Computed values

- rhombohedral Fe$_2$Mn$_2$Ni$_3$ (R3m): PBEsol unit cell volume (hexagonal axes, 21 atoms) 217.3 Å³
- Ag2ClBr (P3m1): LDA unit cell volume 101.8 Å³, number of formula units Z 1, volume per atom 25.44 Å³
- tetragonal B$_2$Fe$_2$Mg (I4/mmm): r2SCAN unit cell volume 99.98 Å³, number of formula units Z 2, volume per atom 9.998 Å³
- WMoSe4 (P-6m2): PBE+D3(BJ) unit cell volume (6 atoms) 118.8 Å³